Calculated properties

According to PET-MAD, on structures that it relaxed and DFT didn't, cubic MoN8Ti7 (100) [#225] (remark: on the TiN side of (100), O next to Ti, H to N) has a MLIP energy of adjacent coadsorbed H2O fragments (MLIP-relaxed structures) of -0.30 eV.